Compound  Symmetry  System  Theory  Zero-phonon line for electron capture in charge state 0 [eV]  Franck-Condon shift d$_{FC}$ for capture of an electron by a center of charge 0 [eV]  Mean phonon energy of the q → q − 1 electron-capture transition with q = 0 [meV]  Lower bound on the HR factor for electron capture at charge 0  Classical nonradiative multiphonon (NMP) barrier for electron capture in charge state 0 [eV]  Emission peak energy for radiative electron capture in charge state 0 [eV]
ilmenite-type LiNbO3  R-3  Ti on Nb's site  r2SCAN with HSE06 band edges  4.34  1.38  60  22.9  1.59  2.96